Computed values

r2SCAN run on orthorhombic MoPtRh (space group No. 44) finished: real relative permittivity (n² − k²) at 633 nm = 2.5, imaginary permittivity ε″ at 633 nm = 47
r2SCAN run on Pt (space group R-3m) finished: calculated E_g (with SOC) = 0.00 eV [experimental value: Pt (phase not stated): band gap 0 eV (a metal, no gap)]